| crystal | symmetry | method | result |
|---|---|---|---|
| Mg2SSe | Cm | PET-OMAD-S (machine-learned potential) | volume of the unit cell 582.8 Å³; number of formula units Z 6 |
| Cl2NbS2 | C2/m | HSE06+D3 | volume of the unit cell (20 atoms) 412.0 Å³ |